## triclinic BiNbO4, Ni_i
r²SCAN, against HSE06's band edges results
donor energy level below the bottom of the conduction band: 1.04 eV
deepest defect level measured from the nearest band edge: 1.55 eV

## AlCu4Ga3Te8 (P-4), H_i
r²SCAN+rVV10, against HSE06's band edges results
donor energy level below the bottom of the conduction band: 1.03 eV
acceptor energy level EA measured from the top of the valence band: 0.48 eV
deepest defect level measured from the nearest band edge: 0.48 eV
defect formation energy of interstitial hydrogen in the +1 charge state for EF at the top of the valence band: 1.49 eV

## ilmenite-type O3TiZn, Ni_i
r²SCAN, against HSE06's band edges results
donor energy level below the bottom of the conduction band: 1.05 eV
deepest defect level measured from the nearest band edge: 1.41 eV

## Be2CdSe3 (Fdd2), H_i
r²SCAN, against HSE06's band edges results
donor energy level below the bottom of the conduction band: 1.92 eV
deepest defect level measured from the nearest band edge: 1.42 eV
acceptor energy level EA measured from the top of the valence band: 1.42 eV
defect formation energy of interstitial hydrogen in the +1 charge state for EF at the top of the valence band: 0.82 eV

## Ge2O6Si (P4_2/mnm), Cu_i
r²SCAN, against HSE06's band edges results
donor energy level below the bottom of the conduction band: 0.11 eV
deepest defect level measured from the nearest band edge: 2.33 eV

## Mg3HgS4 (P-43m), interstitial H
r²SCAN, against HSE06's band edges results
donor energy level below the bottom of the conduction band: 0.54 eV
deepest defect level measured from the nearest band edge: 0.54 eV
acceptor energy level EA measured from the top of the valence band: 2.44 eV
defect formation energy of interstitial hydrogen in the +1 charge state for EF at the top of the valence band: -0.45 eV

## CdGaSbTe (R3m), Cu_i
a hydrogen-like model (on r²SCAN+rVV10's band mass) results
remark: a hydrogen-like estimate
donor energy level below the bottom of the conduction band: 0.00 eV
deepest defect level measured from the nearest band edge: 0.00 eV

## AlPS4 (I-4), H_i
r²SCAN, against HSE06's band edges results
donor energy level below the bottom of the conduction band: 1.26 eV
acceptor energy level EA measured from the top of the valence band: 2.28 eV
deepest defect level measured from the nearest band edge: 1.26 eV
defect formation energy of interstitial hydrogen in the +1 charge state for EF at the top of the valence band: -0.37 eV